Calculated properties

monoclinic BaEuF5 (space group C2/c); DFT-HSE06; calculated band-gap energy: 5.3 eV
In3Al2Sb2As3 (space group Imm2), +1% biaxial strain in the (010) plane; DFT-r2SCAN; calculated band-gap energy: 0.4 eV
AgZnScCl6 (space group P-31c); DFT-HSE06; calculated band-gap energy: 4.4 eV
monoclinic Ba4Te3F2 (space group C2/m); DFT-HSE06; calculated band-gap energy: 2.4 eV
Cs3ScBi2 (space group Ibam); DFT-HSE06; calculated band-gap energy: 0.9 eV
FeAlO2Cl2 (space group Pmm2); r2SCAN+U+rVV10; calculated band-gap energy: 2.1 eV
tetragonal YZrPt (space group P4/nmm); DFT-PBEsol; calculated band-gap energy: 0.0 eV
rhombohedral Ba8As3PCl4 (space group R-3m); DFT-HSE06; calculated band-gap energy: 1.7 eV
rhombohedral Ga2S3 (space group R-3m); M08-SO; calculated band-gap energy: 3.3 eV; vs lab value: Ga2S3 (Cc): band gap = 3.2 eV
rhombohedral Hf5C4O (space group R-3m), uniaxial strain ∥ [11-20]: -3%, transverse dimensions constant; AM05; calculated band-gap energy: 0.0 eV
monoclinic Li2ZnFe(PO4)2 (space group P2_1/m); r2SCAN+U; calculated band-gap energy: 3.4 eV
tetragonal Ga2Se2Te (space group I4_1md), +0.5% (100) biaxial strain; DD-PBE0; calculated band-gap energy: 2.6 eV
chalcopyrite CdSiAs2 (space group I-42d), r2SCAN-optimized structure; DD-RSH-CAM with spin-orbit coupling; calculated band-gap energy: 1.5 eV; vs lab value: band gap = 1.55 eV (chalcopyrite, at Γ)
rhombohedral Tl2ThU3O12 (space group R-3m); DFT-HSE06; calculated band-gap energy: 3.7 eV
tetragonal LaCoGa5 (space group P4/mmm); HSE03; calculated band-gap energy: 0.0 eV
hexagonal YCo3B2 (space group P6/mmm), using the ScCo3B2 cell parameters; DFT-HSE06; calculated band-gap energy: 0.0 eV; vs lab value: unstrained YCo3B2 (P6/mmm): band gap = 0 eV (a metal, no gap)
monoclinic BaMo3O10 (space group P2_1/c); r2SCANh; calculated band-gap energy: 3.6 eV
monoclinic PbN3I (space group P2_1/m); r2SCANh; calculated band-gap energy: 3.2 eV
orthorhombic CrCl2F (space group Immm); DFT-HSE06; calculated band-gap energy: 3.7 eV
LaMoF6 (space group C2/m); DFT-HSE06; calculated band-gap energy: 4.3 eV
K3Hg(NO2)4(NO3) (space group Pnma); DFT-HSE06; calculated band-gap energy: 4.2 eV
trigonal Sr2Zn2O2SeS (space group P3m1); DFT-HSE06; calculated band-gap energy: 3.1 eV
trigonal Mg5ZnS2Te4 (space group P3m1); DFT-r2SCAN; calculated band-gap energy: 2.2 eV
monoclinic KSr2LaSe4 (space group P2/m); DFT-HSE06; calculated band-gap energy: 2.2 eV